Simulation summary

Zr4CN2 in I-4m2
functional: PBEsol
volume of the unit cell (14 atoms): 194.1 Å³
volume per atom: 13.86 Å³

Pt4SnGe3Te4 in #146
functional: r2SCAN+rVV10
volume of the unit cell (hexagonal axes): 763.6 Å³
number of formula units Z: 3